First-principles data

## monoclinic Cs2BrCl5 (space group P2_1/m)
r2SCAN+rVV10 results
unit cell volume (16 atoms): 533.4 Å³